DFT results

monoclinic Ba24Cr7O48S [Cm, no. 8]; r2SCAN; shear modulus: 15 GPa; Young's modulus: 40 GPa
wurtzite-derived magnesium germanium nitride, Ge on the N site (Ge_N), Wyckoff position 4a (0.1, 0.14, 0.41); r2SCAN with HSE06 band edges (remark: further charges may be stable); unpaired electrons (charge +3): 0.00; unpaired electrons (charge +2): 1; unpaired electrons (charge 0): 1; unpaired electrons (charge -1): 0.00
Ta2O3(TeO3)2 [P21/c], interstitial Te; r2SCAN with HSE06 band edges (remark: further charges may be stable); transition level above valence band (0/-2): 3.59 eV; transition level below conduction band (0/-2): 1.08 eV; transition level above valence band (-2/-4): 4.01 eV; transition level below conduction band (-2/-4): 0.67 eV
Cu2CdSnTe4 [I-42m]; GW (G0W0@HSE06); quasiparticle weight at valence top: 0.74; quasiparticle weight at conduction bottom: 0.78
C12H8N4S2 [P21/c]; HSE06+D3; volume: 11.1 Å³/atom
trigonal In2Pt3NiLa2 [P3m1, no. 156]; r2SCAN; formation energy: -0.86 eV/atom
Sr3In2Ga3 [Cmcm]; r2SCAN; absorption of a small sphere in water (400 to 700 nm): 13 μm²/μm³; absorption of a small sphere in water (700 to 1350 nm): 4.2 μm²/μm³
tetragonal Sn4Co4ScGe2 [I-42m, no. 121]; r2SCAN; states at Fermi level with spin-orbit coupling: 0.44 per eV per atom
monoclinic Be2Ge2P3Sb [C2, no. 5], lattice fixed to that of Be2Ge2P3As; DD-r2SCANH; theoretical band gap: 0.89 eV
orthorhombic GaZn6Ag [Amm2, no. 38]; r2SCAN; colour CIELAB (L*): 95; colour CIELAB (a*): -1; colour CIELAB (b*): 9; colour CIELAB (C*): 9
monoclinic AmFeI6 [C2/m, no. 12]; r2SCAN+U+rVV10; mean Bader charge (Fe): 1.04 e; mean Bader charge (Am): 1.64 e; mean Bader charge (I): -0.45 e
tetragonal Gd4Te7 [P-42m, no. 111]; r2SCAN; formation energy: -1.49 eV/atom
Ru3Y on amorphous HfO2; r2SCAN with HSE06 band edges (remark: a learned potential made the glass; doubtful); hole barrier: 4.248 eV
tetragonal Mo3Nb [P4/mmm, no. 123]; MACE-MPA-0 (machine-learned potential); formation energy: -0.08 eV/atom
tetragonal AgBSe2 [I-42d, no. 122], electrons; r2SCAN+SOC; Seebeck coefficient at 900 K (doping 1e+18 per cm³): -567 μV/K; Seebeck coefficient at 900 K (doping 1e+19 per cm³): -372 μV/K; Seebeck coefficient at 900 K (doping 1e+20 per cm³): -202 μV/K; Seebeck coefficient at 900 K (doping 1e+21 per cm³): -123 μV/K
post-aragonite barium carbonate, Cl dopant on an O site (Cl_O), 4e site (0.25, 0.55, 0.63); r2SCAN with HSE06 band edges (remark: further charges may be stable); transition level above valence band (+1/0): 3.53 eV; transition level below conduction band (+1/0): 2.94 eV; transition level above valence band (0/-1): 3.89 eV; transition level below conduction band (0/-1): 2.58 eV